{"formula": "CoRh5Ga4", "sg": "No. 123", "xc": "DFT (r2SCAN)", "bulk modulus [GPa]": 211}
{"formula": "BaSr2Tl3Sn3H3", "sg": "No. 146", "xc": "MACE-MPA-0 (machine-learned potential)", "bulk modulus [GPa]": 28}
{"formula": "YZn4Ga", "sg": "No. 65", "xc": "PET-OMat-S (machine-learned potential)", "bulk modulus [GPa]": 73}
{"formula": "CrFe2Ni5", "sg": "No. 139", "xc": "DFT (r2SCAN)", "bulk modulus [GPa]": 192}